## IrBr₂Cl in C2/m
r2SCAN+rVV10 results
cell volume V (Z = 4): 400.3 Å³
volume per atom: 25.02 Å³